DFT results

* MoV2 (#69): DFT-r2SCAN E above hull 34 meV/atom, atomisation energy per atom 5.06 eV atom⁻¹, DOS at EF 1.04 per eV per atom, bare Sommerfeld coefficient 7.32 mJ/(mol K²), mass density 7.81 g/cm³
* Ac2H4S2Sr (#139): DFT-r2SCAN vibrational entropy at 50 K 25.2 J/(mol K), vibrational entropy at 100 K 72.0 J/(mol K), vibrational entropy at 200 K 144.9 J/(mol K), vibrational entropy at 298 K 200.7 J/(mol K), vibrational entropy at 600 K 324.0 J/(mol K), vibrational entropy at 1000 K 429.3 J/(mol K)
* Cr9(PO4)8 (P-1): r2SCAN+U E above hull 115 meV/atom, DOS at EF 0.25 per eV per atom, bare Sommerfeld coefficient 28.4 mJ/(mol K²), mass density 3.43 g/cm³
* Cu2PtZn4 (#139): DFT-r2SCAN E above hull 67 meV/atom, atomisation energy per atom 2.99 eV atom⁻¹, DOS at EF 0.25 per eV per atom, bare Sommerfeld coefficient 4.13 mJ/(mol K²), mass density 9.54 g/cm³, formation energy per atom including spin-orbit coupling -0.216 eV atom⁻¹
* Mg2GeSiN4 (Pc): a learned potential, harmonic, on a structure that the potential relaxed and DFT didn't ω_upper/ω_lower of the lowest phonon gap (MLIP, 1 if none) 1.03, zero-point energy from a machine-learned potential 92.2 meV/atom, S_vib (298 K, MLIP) 97.6 J/(mol K)
* Au2BaF8 (#97): DFT-r2SCAN vibrational entropy at 50 K 63 J/(mol K), vibrational entropy at 100 K 140 J/(mol K), vibrational entropy at 200 K 260 J/(mol K), vibrational entropy at 298 K 348 J/(mol K), vibrational entropy at 600 K 522 J/(mol K), vibrational entropy at 1000 K 659 J/(mol K)
* FeIn5Ni4 (#123): PBEsol+DMFT Sommerfeld coefficient γ 42.05 mJ/(mol K²)
* Sc2Cr4Al3C3 (C2/c): DFT-r2SCAN E above hull 0.0 meV/atom, atomisation energy per atom 5.04 eV atom⁻¹, DOS at EF 0.30 per eV per atom, bare Sommerfeld coefficient 8.5 mJ/(mol K²), mass density 4.51 g/cm³
* GaMg9Sn2 (#123): DFT-r2SCAN E above hull 49 meV/atom, atomisation energy per atom 2.19 eV atom⁻¹, DOS at EF 0.32 per eV per atom, bare Sommerfeld coefficient 8.9 mJ/(mol K²), mass density 3.38 g/cm³, formation energy per atom including spin-orbit coupling -0.122 eV atom⁻¹
* ZrTaRu2Si2 (Pm): DFT-r2SCAN E above hull 26 meV/atom, atomisation energy per atom 6.76 eV atom⁻¹, DOS at EF 0.45 per eV per atom, bare Sommerfeld coefficient 6.42 mJ/(mol K²), mass density 9.66 g/cm³, formation energy per atom including spin-orbit coupling -0.828 eV atom⁻¹
* In2Mg8Sn (#12): DFT-r2SCAN E above hull 58 meV/atom, atomisation energy per atom 2.07 eV atom⁻¹, DOS at EF 0.38 per eV per atom, bare Sommerfeld coefficient 9.9 mJ/(mol K²), mass density 3.64 g/cm³, formation energy per atom including spin-orbit coupling -0.095 eV atom⁻¹
* In3TaZr4 (#139): DFT-r2SCAN E above hull 59 meV/atom, atomisation energy per atom 5.03 eV atom⁻¹, DOS at EF 0.33 per eV per atom, bare Sommerfeld coefficient 6.32 mJ/(mol K²), mass density 8.58 g/cm³, formation energy per atom including spin-orbit coupling -0.295 eV atom⁻¹
* (010) Au5CoIn4 surface (#8), 4.4 Å thick film: PBEsol+DMFT Sommerfeld coefficient γ 16.68 mJ/(mol K²)
* AlGa3Zn3 (#176): DFT-r2SCAN E above hull 126 meV/atom, atomisation energy per atom 2.23 eV atom⁻¹, DOS at EF 0.35 per eV per atom, bare Sommerfeld coefficient 5.74 mJ/(mol K²), mass density 6.35 g/cm³
* Ba2SrNbO6 (C2/m): DFT-r2SCAN E above hull 93 meV/atom, atomisation energy per atom 5.84 eV atom⁻¹, DOS at EF 0.62 per eV per atom, bare Sommerfeld coefficient 14.7 mJ/(mol K²), mass density 5.58 g/cm³
* C6H8MnO4 (#15): r2SCAN+rVV10 Cv (T = 50 K) 38 J/(mol K), Cv (T = 100 K) 87 J/(mol K), Cv (T = 200 K) 148 J/(mol K), Cv (T = 298 K) 192 J/(mol K), Cv (T = 600 K) 298 J/(mol K), Cv (T = 1000 K) 372 J/(mol K)
* CrInS4Zn (#74): DFT-r2SCAN vibrational entropy at 50 K 16.1 J/(mol K), vibrational entropy at 100 K 55.3 J/(mol K), vibrational entropy at 200 K 134.4 J/(mol K), vibrational entropy at 298 K 193.9 J/(mol K), vibrational entropy at 600 K 309.4 J/(mol K), vibrational entropy at 1000 K 396.9 J/(mol K)
* As2Te2Se (R-3m): r2SCAN+rVV10, harmonic, at constant volume (remark: relaxed again to a volume 8% larger than its try's) harmonic heat capacity at 298 K by r2SCAN 121.5 J/(mol K)
* Li3Hg2Tl (P4/mmm): DFT-r2SCAN E above hull 0.0 meV/atom, atomisation energy per atom 1.63 eV atom⁻¹, DOS at EF 0.29 per eV per atom, bare Sommerfeld coefficient 4.14 mJ/(mol K²), mass density 9.24 g/cm³, formation energy per atom including spin-orbit coupling -0.372 eV atom⁻¹
* YZr3Ir2 (Pmc21): DFT-r2SCAN E above hull 19 meV/atom, atomisation energy per atom 6.68 eV atom⁻¹, DOS at EF 0.85 per eV per atom, bare Sommerfeld coefficient 12.06 mJ/(mol K²), mass density 9.67 g/cm³, formation energy per atom including spin-orbit coupling -0.782 eV atom⁻¹
* Ca16GaMg12 (#8): DFT-r2SCAN E above hull 70 meV/atom, atomisation energy per atom 2.01 eV atom⁻¹, DOS at EF 0.78 per eV per atom, bare Sommerfeld coefficient 53.1 mJ/(mol K²), mass density 1.78 g/cm³
* Ac3LaN4 (#65): DFT-r2SCAN E above hull 19 meV/atom, atomisation energy per atom 5.54 eV atom⁻¹, DOS at EF 0.03 per eV per atom, bare Sommerfeld coefficient 0.56 mJ/(mol K²), mass density 8.85 g/cm³, formation energy per atom including spin-orbit coupling -1.333 eV atom⁻¹
* rhombohedral aluminum carbide (Al4C3) (#166): DFT-r2SCAN Cv (T = 50 K) 4.2 J/(mol K), Cv (T = 100 K) 28.7 J/(mol K), Cv (T = 200 K) 80.5 J/(mol K), Cv (T = 298 K) 114.1 J/(mol K), Cv (T = 600 K) 154.7 J/(mol K), Cv (T = 1000 K) 166.6 J/(mol K); vs measured: heat capacity = 27.91 cal/(mol K) (298 K)
* B2La2N2NiRh (#115): PBEsol+DMFT Sommerfeld coefficient γ 5.944 mJ/(mol K²)